Simulation summary

- amorphous Ga0.95Ge0.05O1.52: r²SCAN+rVV10 (remark: a learned potential made the glass) mass per unit volume 5.206 g/cc, modulus of elasticity 115 GPa, average cation CN 4.62, mean bond length 1.892 angstrom, formation energy -1.98 eV/atom
- amorphous silicon scandium aluminum lanthanum oxynitride (Sc/(Si+Sc+Al+La) = 0.23, Al/(Si+Sc+Al+La) = 0.11, La/(Si+Sc+Al+La) = 0.09, N/(N+O) = 0.31): a learned potential density (d) 3.350 g/cc, number density 78.329 atoms/nm³, average cation coordination 4.698
- cubic nickel hexacyanoplatinate (space group Fm-3m): r2SCAN crystal density 2.42 g/cc, ΔE vs. competing phases 349 meV/atom, energy of cohesion 5.73 eV/atom
- monoclinic Hg3Se2S (space group Cc): r²SCAN+rVV10 crystal density 7.88 g/cc, ΔE vs. competing phases 32 meV/atom, energy of cohesion 2.00 eV/atom, DOS at the Fermi level 0.01 per eV per atom
- tetragonal Lu2CrAlO6 (space group P4/mmm): HSE06 (remark: not the ground state) crystal density 8.502 g/cc, mean distance to the closest neighbouring atom 1.992 angstrom, cell parameter a 5.243 angstrom, unit cell dimension c 3.729 angstrom, ⟨d⟩ from the Lu site to its 12 NNs 2.627 angstrom
- amorphous silicon aluminum oxynitride (Al/(Si+Al) = 0.13, N/(N+O) = 0.76): r²SCAN+rVV10 (remark: a learned potential made the glass) volumetric mass density 2.95 g/cc
- cubic Co2GaGe (space group Fm-3m), +3% biaxial strain in the (001) plane: r2SCAN crystal density 8.884 g/cc, mean distance to the closest neighbouring atom 2.511 angstrom, smallest first-neighbour distance of cobalt 2.511 angstrom, maximum distance from Co to its first-shell neighbors 2.511 angstrom, ε_⊥ (normal to the (001) plane) -2.752 %
- monoclinic Zr32N43 (space group C2/m): r2SCAN crystal density 5.68 g/cc, ΔE vs. competing phases 48 meV/atom, energy of cohesion 6.92 eV/atom, DOS at the Fermi level 0.11 per eV per atom
- tetragonal Fe7Pt9 (space group I4/mmm): r2SCAN (remark: not the ground state) crystal density 15.64 g/cc, mean distance to the closest neighbouring atom 2.624 angstrom, cell parameter a 7.967 angstrom, unit cell dimension c 7.180 angstrom, ⟨d⟩ from the Pt site to its 12 NNs 2.732 angstrom
- NaCl-type zirconium monosulfide: PBEsol crystal density 5.932 g/cc, mean distance to the closest neighbouring atom 2.584 angstrom, cell parameter a 5.168 angstrom, closest interatomic contact involving zirconium 2.584 angstrom; vs measured: a = 5.25 Å (cF8)
- rhombohedral bismuth monotelluride (space group R-3m): r2SCAN crystal density 7.77 g/cc, ΔE vs. competing phases 52 meV/atom, energy of cohesion 2.45 eV/atom, DOS at the Fermi level 0.34 per eV per atom; vs measured: BiTe (tsumoite, P-3m1): density 8.16 g/cm³ (natural mineral, directly measured)
- Cu3VO4 (space group C2/c): r²SCAN+U crystal density 5.53 g/cc, ΔE vs. competing phases 38 meV/atom
- cubic Bi4Ir6O19 (space group I23): r2SCAN crystal density 10.47 g/cc, ΔE vs. competing phases 99 meV/atom, energy of cohesion 4.61 eV/atom, DOS at the Fermi level 0.21 per eV per atom
- tetragonal La3Nb2N6 (space group I4/mmm): r2SCAN crystal density 6.81 g/cc, ΔE vs. competing phases -208 meV/atom, energy of cohesion 6.41 eV/atom, DOS at the Fermi level 0.17 per eV per atom
- monoclinic calcium amidoborane (space group C2): r²SCAN+rVV10 crystal density 1.38 g/cc, ΔE vs. competing phases 37 meV/atom, energy of cohesion 3.68 eV/atom
- triclinic BaZnW2Te6 (space group P-1): r2SCAN crystal density 6.78 g/cc, ΔE vs. competing phases 77 meV/atom, energy of cohesion 3.84 eV/atom, DOS at the Fermi level 0.09 per eV per atom
- hexagonal CsMo3As3 (space group P6_3/m): r2SCAN crystal density 5.72 g/cc, ΔE vs. competing phases 117 meV/atom, energy of cohesion 4.02 eV/atom, DOS at the Fermi level 0.70 per eV per atom
- tetragonal rubidium tetrachlorozincate (space group I4/mmm): HSE06 crystal density 3.083 g/cc, mean distance to the closest neighbouring atom 2.709 angstrom, cell parameter a 5.049 angstrom, unit cell dimension c 15.98 angstrom, first-shell ⟨d⟩ at the Cl site 2.488 angstrom
- rhombohedral Ni3Be3P (space group R3m): r2SCAN crystal density 5.68 g/cc, energy of cohesion 4.53 eV/atom, DOS at the Fermi level 0.293 per eV per atom
- amorphous Ni-Si (20 at.% Si, balance Ni): r2SCAN (remark: a learned potential made the glass; some cells are partly ordered) volumetric mass density 8.11 g/cc
- monoclinic Sr2CuRuO6 (space group P2_1/m): r2SCAN crystal density 6.10 g/cc, energy of cohesion 4.96 eV/atom
- amorphous Se0.512Te0.288Ge0.13As0.07: a learned potential density (d) 4.605 g/cc, number density 30.187 atoms/nm³, mean number of nearest neighbours per atom 2.368
- monoclinic Li4O(O2) (space group Pm): r2SCAN crystal density 2.21 g/cc, ΔE vs. competing phases 25 meV/atom, energy of cohesion 3.82 eV/atom
- delafossite CuRhO2 (space group R-3m): r²SCAN+U+rVV10 crystal density 7.09 g/cc, ΔE vs. competing phases -42 meV/atom